Computed values

compound & symmetry & functional & volume of the conventional unit cell [Å³] & number of atoms in the cell \\
\hline
WO$_{3}$ & Pm-3m & PET-OMAD-S (machine-learned potential) & 55.13 & 4 \\